r2SCAN+rVV10 gives Li₂PtH₄ (P4/mmm) a total spin moment of 0.00 μB/formula unit.